Q: What does DFT-r2SCAN give for CdGe2Y2 (P4/mbm, no. 127)?
A: The unscreened plasma energy of free electrons is 2.93 eV, the least unscreened plasma energy over polarisations is 2.70 eV, the lowest plasmon is 14.57 eV, the sunlight absorbed by an opaque piece is 51 %, the daylight through a 10 nm film is 21 % and the width of hyperbolic range is 0.00 eV.

Q: What does DFT-r2SCAN give for Ca2MgAg3Zn4 (P-4m2)?
A: The unscreened plasma energy of free electrons is 5.90 eV, the least unscreened plasma energy over polarisations is 5.14 eV, the lowest plasmon is 9.82 eV, the plasmonic quality −ε1/ε2 at 633 nm is 2.4, the sunlight absorbed by an opaque piece is 18 % and the daylight through a 10 nm film is 41 %.

Task: estimate the DFT-r2SCAN result for pašavaite (Pb2Pd3Te2).
Answer: unscreened plasma energy of free electrons 3.07 eV, least unscreened plasma energy over polarisations 2.56 eV, lowest plasmon 11.37 eV, sunlight absorbed by an opaque piece 49 %, daylight through a 10 nm film 26 % and width of hyperbolic range 0.00 eV

Q: What does DFT-r2SCAN give for Zr4InC2P (P-6m2)?
A: The unscreened plasma energy of free electrons is 3.76 eV, the least unscreened plasma energy over polarisations is 1.45 eV, the lowest plasmon is 16.53 eV, the sunlight absorbed by an opaque piece is 50 %, the daylight through a 10 nm film is 29 % and the width of hyperbolic range is 0.00 eV.

Q: What does DFT-r2SCAN give for Ca3In11 (Immm, no. 71)?
A: The unscreened plasma energy of free electrons is 4.59 eV, the least unscreened plasma energy over polarisations is 4.34 eV, the lowest plasmon is 11.18 eV, the plasmonic quality −ε1/ε2 at 633 nm is 0.38, the sunlight absorbed by an opaque piece is 29 % and the daylight through a 10 nm film is 14 %.

Q: What does DFT-r2SCAN give for Ge4Ni4ScZr2 (Immm, no. 71)?
A: The unscreened plasma energy of free electrons is 2.30 eV, the least unscreened plasma energy over polarisations is 1.55 eV, the lowest plasmon is 17.26 eV, the sunlight absorbed by an opaque piece is 49 %, the daylight through a 10 nm film is 23 % and the width of hyperbolic range is 0.00 eV.